Computed values

r2SCAN predicts that trigonal YScPo2 in P-3m1 has a shear elastic modulus of 25 GPa and a Young modulus of 65 GPa.
HSE06 predicts that monoclinic InGaBr2 in P2_1/m has a calculated minimum direct band gap of 1.75 eV and a calculated SOC-corrected band gap of 1.37 eV.
r2SCAN predicts that triclinic Rb2Hg2IrO6 in P-1 has a net magnetic moment μ of 0.0 Bohr magnetons per atom.
rev-vdW-DF2 gives tetragonal SrPtSn2Si in I4mm a lowest q = 0 optical phonon frequency ν_opt (minus sign if imaginary) of 72.26 cm-1.
r2SCAN gives hexagonal Zr4GeC2Bi in P-6m2 an electronic density of states at the Fermi level N(EF) of 0.45 per eV per atom.
r2SCAN predicts that tetragonal Hf4CoNi in I422 has an orbital-resolved DOS at EF for Hf 5d (eV⁻¹ per Hf atom) of 0.61, an orbital-resolved DOS at EF for Co 3d (eV⁻¹ per Co atom) of 0.56 and an orbital-resolved DOS at EF for Ni 3d (eV⁻¹ per Ni atom) of 0.34.
r2SCAN gives hexagonal Ga5O7(OH) in P6_3mc a no of 1.961 and a n (E ∥ c) of 1.911.
r2SCAN+rVV10 gives In4AtBr3 in Cmmm a cell volume per atom of 37 Å3/atom.
r2SCAN gives tetragonal Y2Pd3PtGa4 in P-4m2 a ρ × λ (worst axis) of 26.4 ×10⁻¹⁶ Ω m².
HSE06 predicts that In4AlP4As in Imm2 (+3% biaxial strain in the (010) plane) has a lowest q = 0 optical phonon frequency ν_opt (minus sign if imaginary) of 53.89 cm-1.
r2SCAN gives tetragonal Ba2Mg2GeSi in P4mm a ⟨q_Bader⟩(Ba) of 1.14 e, a ⟨q_Bader⟩(Mg) of 1.48 e, a ⟨q_Bader⟩(Ge) of -2.59 e and a ⟨q_Bader⟩(Si) of -2.65 e.
r2SCAN gives triclinic K2H7P3O9 in P-1 a specific heat at constant volume at 298 K of 0.850 J g⁻¹ K⁻¹.
r2SCAN+U+rVV10 gives CsHoMnCl6 in P312 a valence-band effective DOS at 300 K of 7.5e+20 cm^-3, an energy separation to the next valence band of the same spin of 0.00 eV and a depth of the opposite-spin valence-band top below the VBM of 1.05 eV.
HSE06 gives a neutral interstitial H atom in cubic potassium astatide in Fm-3m (32 atoms per supercell) (remark: doubtful: differences from other cells or methods may come from unequal k-meshes, smearings or other settings) a highest spin moment of any atom of 0.327 μB.
r2SCAN gives Sc2AuZn3 in Pmm2 a dNN(Zn–Zn) of 2.46 Å, an Au–Zn nearest-neighbor distance of 2.57 Å, a Sc–Zn nearest-neighbor distance of 2.93 Å and a Sc–Au nearest-neighbor distance of 2.95 Å.
r2SCAN+rVV10 with HSE06 band edges gives the P6_3mc CdS(0001)A/Pnma SrCaGe(001) interface a valence band step from SrCaGe to CdS of -2.27 eV and a conduction band step from SrCaGe to CdS of -0.94 eV.
r2SCAN+U gives rhombohedral Ag2Mn(BO3)2 in R-3 a 298 K rms displacement ⟨u_c²⟩^(1/2) of silver atoms of 0.102 Å, an rms vibrational amplitude of silver in a direction perpendicular to c at 298 K of 0.108 Å, a 298 K rms displacement ⟨u_c²⟩^(1/2) of manganese atoms of 0.075 Å, an rms vibrational amplitude of manganese in a direction perpendicular to c at 298 K of 0.059 Å, a 298 K rms displacement ⟨u_c²⟩^(1/2) of boron atoms of 0.086 Å and an rms vibrational amplitude of boron in a direction perpendicular to c at 298 K of 0.069 Å.
r2SCAN+rVV10 with HSE06 band edges gives Mg vacancy in MgCdTeSe in R3m (remark: further charges may be stable) a (−/2−) CTL above the VBM of 0.58 eV and a (−/2−) CTL below the CBM of 1.25 eV.
optB88-vdW gives cubic BZO (-2% [001] uniaxial strain) a strain energy of 5.293 meV/atom and a σ (uniaxial, tension positive) of -5.963 GPa.
DD-RSH-CAM gives La incorporated on the Ba sublattice in rhombohedral Ba3SrZn2W2O12 in R3m (3a site at (0, 0, 0.5)) (remark: further charges may be stable) a (+/0) CTL above the VBM of 4.54 eV and a (+/0) CTL below the CBM of 1.02 eV.
r2SCAN+rVV10 predicts that amorphous Hf0.66Al0.18Y0.16O1.83 (remark: a learned potential made the glass) has a material density of 8.035 g/cm^3, a Young modulus of 148 GPa, a ⟨CN_cation⟩ of 6.21, an average bond length of 2.107 Å and a formation energy relative to the pure elements of -3.69 eV per atom.
r2SCAN predicts that K2Na3P3O10 in C2/c has a second-order elastic constant C11 of 88.7 GPa, a second-order elastic constant C12 of 25.0 GPa, a second-order elastic constant C13 of 20.2 GPa, a second-order elastic constant C22 of 79.6 GPa, a second-order elastic constant C23 of 13.6 GPa and a second-order elastic constant C33 of 97.1 GPa.
r2SCAN with spin–orbit coupling gives Ge4SeS3 in Pm (remark: The undoped crystal's own electrons and holes change the coefficient by 10 μV/K or more up to 10¹⁹ per cm³ at 900 K, and the second set's often at heavier doping and lower temperature too. Those values hang on the gap, and on giving electrons and holes the same relaxation time. r2SCAN usually makes a gap too narrow. HSE06 gives these bands a gap of 1.05 eV) a thermoelectric power of the undoped crystal along its lowest-resistivity direction at 600 K of -143 μV K⁻¹, a thermoelectric power of the undoped crystal along its lowest-resistivity direction at 900 K of -45 μV K⁻¹, a Seebeck coefficient α without doping (second most conductive axis, T = 600 K) of 109 μV K⁻¹, a Seebeck coefficient α without doping (second most conductive axis, T = 900 K) of 29 μV K⁻¹ and a S (undoped, third-best conducting axis, 900 K) of -149 μV K⁻¹.
r2SCAN+rVV10 gives Fd-3m Si(100) on P63/mmc MoS2(0001) a work per unit area to separate the interface into two free surfaces of 0.633 J/m^2, a minimum interfacial distance of 2.34 Å and an interface dipole of -0.205 eV.